HSE06 gives Zn5Re2N8 (P-4) a magnetic moment of 0.00 μB/formula unit. r2SCAN gives MnNiSi (P63/mmc) (remark: other calculations of this phase find no net moment) a magnetic moment of 3.57 μB/formula unit. r2SCAN gives orthorhombic NbNiGe (Pnma) a magnetic moment of 0.00 μB per formula unit. r2SCAN gives monoclinic silver(I) tellurite (P2_1/c) a magnetic moment of 0.00 μB per formula unit. vdW-DF3-opt2 gives orthorhombic KNaAu2Te2 (Ibam) a total spin moment per formula unit of 0.00 μB. AM05 gives tetragonal Fe2NiZnN (P4/mmm) (remark: another spin order may be lower) a magnetic moment of 3.89 μB per formula unit. HSE06 predicts that triclinic SrLa17Sc6O36 (P1) (remark: the magnetic order is undecided) has a magnetic moment of 1.00 μB/formula unit. r2SCAN predicts that tetragonal Zr3Si2 (P4/mbm) has a total spin moment per formula unit of 0.00 μB.